Compound, Space group, Theory, Remark, Result
Nb4CuSn2B, I4/mcm, PBEsol, -, total magnetic moment 0.00 μB per formula unit
Mg₂NiIr, "Fm-3m, no. 225", r2SCAN, -, total spin moment 0.00 μB per formula unit
Li₃Ni₄FeO₈, "I4/mmm, no. 139", r2SCAN+U, the magnetic order is undecided, net moment per formula unit 7.00 μB
Ba₃Ru₂IrO₉, "R-3m, no. 166", r2SCAN, -, magnetic moment 0.00 μB per formula unit